Computed values

Al₂Cu₃Ca in Cmmm, (110) surface by RPBE -> DFT-RPBE adsorption energy E_ad of molecularly adsorbed N₂ -0.14 eV
Ru₂LaSi in Cmcm, (110) surface by RPBE -> DFT-RPBE adsorption energy E_ad of molecularly adsorbed N₂ -0.80 eV